LDA run on AlB2N2P (space group I-4m2, No. 119) finished: calculated Eg = 0.9 eV
isotropic Eliashberg theory in PBEsol run on NbAs2S2 (space group R3m) finished: superconducting transition temperature from isotropic Eliashberg theory = 5.2 K
phonons alone in PBEsol, at 300 K run on MgIr4Al3 (space group Im-3m, No. 229) finished: electronic mean free path ℓ at T = 300 K = 99.9 nm
PBEsol run on Au2CuIn (space group P-6m2, No. 187) finished: electronic density of states near the Fermi level (within about 0.2 eV) = 0.252 states/eV per atom, polycrystalline shear modulus in the Voigt-Reuss-Hill approximation = 17.62 GPa, VRH-averaged elastic modulus E = 50.41 GPa, C11 = 138.6 GPa, C12 = 118.5 GPa, C13 = 104.7 GPa